First-principles data

Task: estimate the PET-OMAD-S (machine-learned potential) result for Zr2Ti2AsSb (I4mm).
Answer: lowest zone-center optical phonon frequency (negative if imaginary) 91.26 cm⁻¹